Calculated properties

SnCdF6 (No. 148), positive charge carriers (holes) by HSE06 with spin–orbit coupling => maximum PF/τ at 300 K 34 ×10¹⁰ W/(m K² s), maximum PF/τ at 600 K 43 ×10¹⁰ W/(m K² s), maximum PF/τ at 900 K 41 ×10¹⁰ W/(m K² s)
GaY3S6 (No. 36), positive charge carriers (holes) by HSE06 with spin–orbit coupling => maximum PF/τ at 300 K 10 ×10¹⁰ W/(m K² s), maximum PF/τ at 600 K 28 ×10¹⁰ W/(m K² s), maximum PF/τ at 900 K 41 ×10¹⁰ W/(m K² s)
Sr6YSc(BO3)6 (R-3), holes by HSE06 with spin–orbit coupling (remark: The holes are so heavy that they may hop rather than move in bands, which the calculation assumes) => maximum PF/τ at 300 K 8.8 ×10¹⁰ W/(m K² s), maximum PF/τ at 600 K 8.6 ×10¹⁰ W/(m K² s), maximum PF/τ at 900 K 7.9 ×10¹⁰ W/(m K² s)
SrCa2O3 (P-3m1), holes by r2SCAN with spin–orbit coupling => maximum PF/τ at 300 K 20 ×10¹⁰ W/(m K² s), maximum PF/τ at 600 K 53 ×10¹⁰ W/(m K² s), maximum PF/τ at 900 K 77 ×10¹⁰ W/(m K² s)
ZnRb2H4 (No. 62), free carriers (electrons) by r2SCAN with spin–orbit coupling => maximum PF/τ at 300 K 16 ×10¹⁰ W/(m K² s), maximum PF/τ at 600 K 36 ×10¹⁰ W/(m K² s), maximum PF/τ at 900 K 53 ×10¹⁰ W/(m K² s)
Ba3Y2WO9 (P-3m1), holes by HSE06 with spin–orbit coupling => maximum PF/τ at 300 K 18 ×10¹⁰ W/(m K² s), maximum PF/τ at 600 K 39 ×10¹⁰ W/(m K² s), maximum PF/τ at 900 K 50 ×10¹⁰ W/(m K² s)
2H-copper indium oxide, free carriers (electrons) by HSE06 with spin–orbit coupling => maximum PF/τ at 300 K 2.8 ×10¹⁰ W/(m K² s), maximum PF/τ at 600 K 8.4 ×10¹⁰ W/(m K² s), maximum PF/τ at 900 K 15 ×10¹⁰ W/(m K² s)
GaInAsP (No. 160), positive charge carriers (holes) by HSE06 with spin–orbit coupling => max. power factor/τ (Seebeck magnitude ≥ 100 μV/K, T = 300 K) 3.5 ×10¹⁰ W/(m K² s), max. power factor/τ (Seebeck magnitude ≥ 100 μV/K, T = 600 K) 18 ×10¹⁰ W/(m K² s)
MgCd2ZnO4 (Imma), electrons by r2SCAN with spin–orbit coupling (remark: The undoped crystal's own electrons and holes change the coefficient by 10 μV/K or more up to 10¹⁸ per cm³ at 900 K, and the second set's often at heavier doping and lower temperature too. Those values hang on the gap, and on giving electrons and holes the same relaxation time. r2SCAN usually makes a gap too narrow. HSE06 gives these bands a gap of 1.92 eV) => maximum PF/τ at 300 K 1.9 ×10¹⁰ W/(m K² s), maximum PF/τ at 600 K 5.1 ×10¹⁰ W/(m K² s), maximum PF/τ at 900 K 9.3 ×10¹⁰ W/(m K² s)
BaLiBS3 (No. 14), positive charge carriers (holes) by HSE06 with spin–orbit coupling => maximum PF/τ at 300 K 6.8 ×10¹⁰ W/(m K² s), maximum PF/τ at 600 K 16 ×10¹⁰ W/(m K² s), maximum PF/τ at 900 K 22 ×10¹⁰ W/(m K² s)
stannite-type InZn2CuSe4, free carriers (electrons) by HSE06 with spin–orbit coupling => maximum PF/τ at 300 K 1.4 ×10¹⁰ W/(m K² s), maximum PF/τ at 600 K 3.7 ×10¹⁰ W/(m K² s), maximum PF/τ at 900 K 6.6 ×10¹⁰ W/(m K² s)
AlZnON (No. 29), free carriers (electrons) by HSE06 with spin–orbit coupling => maximum PF/τ at 300 K 2.2 ×10¹⁰ W/(m K² s), maximum PF/τ at 600 K 6.2 ×10¹⁰ W/(m K² s), maximum PF/τ at 900 K 11 ×10¹⁰ W/(m K² s)